compound & symmetry & system & theory & remark & result & experiment \\
\hline
Sr3Mg2As4 & C2/m & - & r2SCAN+rVV10 & - & B/G ratio 1.55; longitudinal speed of sound 4.59 km s⁻¹; transverse speed of sound 2.70 km s⁻¹; mean sound velocity v$_m$ 3.00 km s⁻¹; θ$_D$ 300 K; minimum lattice thermal conductivity κ$_{min}$ 0.63 W/m·K & - \\
Mn$_5$O$_9$F & P1 & - & r2SCAN+U+rVV10 & - & mean on-site force constant Φ$_{ii}$ of Mn 431 N/m; mean on-site force constant Φ$_{ii}$ of O 243 N/m; mean on-site force constant Φ$_{ii}$ of F 135 N/m & - \\
BiGa$_2$AlB$_4$O$_{12}$ & C2 & T = 300 K & r2SCAN & - & cutoff frequency for 50% of the phonon heat transport in 100 nm grains 102 cm⁻¹; cutoff frequency for 90% of the phonon heat transport in 100 nm grains 250 cm⁻¹ & - \\
SnInLiO$_4$ & Imma & - & r2SCAN & - & EFG V$_{zz}$ (Li) 0.055 ×10²¹ V/m²; η$_Q$(Li) 0.90; unsigned quadrupole coupling constant (QCC) of Li 0.053 MHz; highest zero-field quadrupole resonance frequency of the Li nuclei 0.030 MHz; EFG V$_{zz}$ (In) -7.03 ×10²¹ V/m²; η$_Q$(In) 0.91 & - \\
RhLaH$_4$ & Immm & - & r2SCAN & - & E$_{hull}$ 0.0 meV/atom; atomization energy per atom 3.73 eV per atom; theoretical density 6.19 g/cm3 & - \\
trigonal CsNaSeF6 & P312, trigonal & - & PBEsol+D3(BJ) & - & mean atomic volume 19 Å^3/atom & - \\
Hf2Pt2InSb & I-42d & (110) surface, 8.9 Å film & LDA & doubtful: it includes the strain energy of another functional's geometry & surface energy σ 2.1 J/m² & - \\
TiLa$_3$As$_5$ & P6$_3$/mcm & hole carriers & HSE06 + SOC & - & (PF/τ)_max (300 K) 2.7 ×10¹⁰ W/(m K² s); (PF/τ)_max (600 K) 7.7 ×10¹⁰ W/(m K² s); (PF/τ)_max (900 K) 13 ×10¹⁰ W/(m K² s) & - \\
Au$_2$LaGe$_2$ & P4/nmm & - & r2SCAN & - & ΔE$_f$ -0.6 eV per atom & - \\
KTP-type KSnO$_5$As & - & - & r2SCAN & - & ΔE$_f$ -1.8 eV per atom & - \\
VAgLi$_2$Se$_4$ & I$\bar{4}$ & - & r2SCAN & - & ΔE$_f$ -0.8 eV per atom & - \\
SrZn2As2 & P-3m1 & - & r2SCAN & - & electron effective mass in the ab plane 0.11 mₑ; m$_e$*[001] 16 mₑ & - \\
C$_4$H$_{14}$Cl$_2$NO$_8$Sm & P2$_1$ & - & r2SCAN and r2SCAN+rVV10 & - & largest linear electro-optic coefficient 1.03 pm/V; maximum n³r 4.07 pm/V; maximum electro-optic figure of merit n³r/ε (ε along the field) 0.75 pm/V & - \\
CaNi(AsO4)(OH) & P212121 & - & HSE06 & - & high-frequency dielectric constant 3.23; refractive index n 1.80; Δn 0.030; sub-gap reflectivity R 0.081; high-frequency polarizability α$_∞$ 9.96 Å³ per formula unit & refractive index 1.77 (nickelaustinite, at 589 nm, least principal value, natural, contains some Cu, Zn, Fe, Mg, Co) \\
cubic titanium nickel tin (100) with a hexagonal terbium(10$\bar{1}$0) overlayer & - & - & r2SCAN+rVV10 & - & shortest nearest-neighbour distance across the interface 2.53 angstrom; interfacial dipole energy -0.66 eV & - \\
K3NpO4(O2) & P21/c & at 300 K & r2SCAN & - & median MFP of heat-carrying phonons 7.1 nm; median v$_g$ of heat-carrying phonons 2.1 km s⁻¹; median heat-carrier lifetime 3.7 ps & - \\
trigonal lanthanum oxyselenide (01$\bar{1}$1) with a 3C-Ag(100) overlayer & - & - & r2SCAN+rVV10 & this method failed a lab check: work of separation & W$_{sep}$ 0.824 J/m² & - \\
Zn2Ti3O8 & C2/m & - & r2SCAN & - & B/G ratio 3.01; longitudinal speed of sound 7.00 km s⁻¹; transverse speed of sound 3.36 km s⁻¹; mean sound velocity v$_m$ 3.78 km s⁻¹; θ$_D$ 504 K; minimum lattice thermal conductivity κ$_{min}$ 1.5 W/m·K & - \\
IrYF$_6$ & R$\bar{3}$ & F vacancy (V$_{F}$) & r2SCAN with HSE06 band edges & - & no-phonon line energy for hole trapping by the defect in charge state -1 2.28 eV & - \\
GaFeTeO$_6$ & P$\bar{3}$1c & - & HSE06 & - & theoretical energy gap 3.5 eV & - \\
NiRh2Cu & Pmm2 & - & r2SCAN & - & theoretical energy gap 0.0 eV & - \\
ScCuAgGa & F-43m & - & r2SCAN & - & shortest Cu–Ga distance 2.75 angstrom; shortest Sc–Ag distance 2.75 angstrom; shortest Sc–Cu distance 2.75 angstrom & - \\
MgCaSr$_2$Se$_4$ & P2/m & - & r2SCAN and r2SCAN+rVV10 & - & largest ω$_{LO}$ among the polar modes 272 cm⁻¹ & - \\
Pd$_3$CaO$_4$ & Pm$\bar{3}$n & - & r2SCAN & - & Pd 4d electron count per atom (filled states) 8.6; mean energy of the filled palladium 4d states measured from the Fermi level -3.10 eV; O 2p electron count per atom (filled states) 5.0; mean energy of the filled oxygen 2p states measured from the Fermi level -4.85 eV & - \\